Within r²SCAN, harmonic, at constant volume, LiMgHg2 [P4/mmm] is found to have a harmonic heat capacity at 298 K by r2SCAN of 94.4 J/(mol K). Nb2Sn [Cmcm] (element: Sn) was studied in r²SCAN, harmonic, at constant volume, where its harmonic heat capacity at 298 K by r2SCAN equals 70.8 J/(mol K). Fr$_{2}$Ac$_{3}$SbPo$_{4}$ [R$\bar{3}$m] was studied in r²SCAN+rVV10, harmonic, at constant volume, where its harmonic heat capacity at 298 K by r2SCAN equals 247 J/(mol K). RuRhSb2 [Pmc21] (element: Sb) was studied in r²SCAN+rVV10, harmonic, at constant volume, where its harmonic heat capacity at 298 K by r2SCAN equals 94.4 J/(mol K). the barium strontium iodide Ba$_{2}$SrI$_{6}$ [I4/mmm] was studied in r²SCAN+rVV10, harmonic, at constant volume, where its harmonic heat capacity at 298 K by r2SCAN equals 222.3 J/(mol K). Within r²SCAN, harmonic, at constant volume, CoNiBe3 [Cmcm] (element: Ni) is found to have a harmonic heat capacity at 298 K by r2SCAN of 91.5 J/(mol K). Within r²SCAN+rVV10, harmonic, at constant volume, the barium uranium tungsten oxide BaUWO$_{7}$ [Cmcm] is found to have a harmonic heat capacity at 298 K by r2SCAN of 196 J/(mol K). Fr$_{2}$PoI$_{4}$Br$_{2}$ [I4/mmm] was studied in r²SCAN+rVV10, harmonic, at constant volume, where its harmonic heat capacity at 298 K by r2SCAN equals 221.4 J/(mol K). the thorium rhodium germanide ThRhGe [I4$_{1}$md] was studied in r²SCAN, harmonic, at constant volume, where its harmonic heat capacity at 298 K by r2SCAN equals 72.3 J/(mol K). Within r²SCAN+rVV10, harmonic, at constant volume, ScGeS$_{3}$ [R$\bar{3}$] is found to have a harmonic heat capacity at 298 K by r2SCAN of 111.0 J/(mol K). Within r²SCAN, harmonic, at constant volume, the lutetium silver magnesium sulfide LuAgMgS$_{3}$ [P3m1] is found to have a harmonic heat capacity at 298 K by r2SCAN of 138.6 J/(mol K). Within r²SCAN, harmonic, at constant volume, ThAl2 [P6/mmm] is found to have a harmonic heat capacity at 298 K by r2SCAN of 67.8 J/(mol K). the barium antimonide BaSb$_{2}$ [P2$_{1}$/m] was studied in r²SCAN+rVV10, harmonic, at constant volume, where its harmonic heat capacity at 298 K by r2SCAN equals 73.5 J/(mol K). Within r²SCAN+rVV10, harmonic, at constant volume, Be$_{11}$SiB$_{2}$C$_{4}$ [P$\bar{4}$m2] is found to have a harmonic heat capacity at 298 K by r2SCAN of 243 J/(mol K). the Yb-Zn-Sn compound YbZnSn [P6$_{3}$mc] (element: Zn) was studied in r²SCAN, harmonic, at constant volume, where its harmonic heat capacity at 298 K by r2SCAN equals 72.9 J/(mol K). Within r²SCAN, harmonic, at constant volume, YPd3H [P63/mmc] is found to have a harmonic heat capacity at 298 K by r2SCAN of 102.0 J/(mol K). Within r²SCAN+D4, harmonic, at constant volume, Zr$_{2}$TiO$_{3}$S$_{3}$ [P31m] is found to have a harmonic heat capacity at 298 K by r2SCAN of 186.3 J/(mol K). Within r²SCAN, harmonic, at constant volume, the barium platinum iridium nitride Ba$_{2}$PtIrN$_{2}$ [P4/mmm] is found to have a harmonic heat capacity at 298 K by r2SCAN of 126.6 J/(mol K). NaMgI3 [R-3] was studied in r²SCAN, harmonic, at constant volume, where its harmonic heat capacity at 298 K by r2SCAN equals 121.5 J/(mol K). Within r²SCAN, harmonic, at constant volume, W$_{2}$Te$_{3}$O$_{15}$ [C2/c] is found to have a harmonic heat capacity at 298 K by r2SCAN of 360 J/(mol K). Sc$_{2}$GeF$_{8}$ [Imm2] was studied in r²SCAN+rVV10, harmonic, at constant volume, where its harmonic heat capacity at 298 K by r2SCAN equals 232 J/(mol K). IrPSe [P2$_{1}$3] was studied in r²SCAN+rVV10, harmonic, at constant volume, where its harmonic heat capacity at 298 K by r2SCAN equals 64.8 J/(mol K).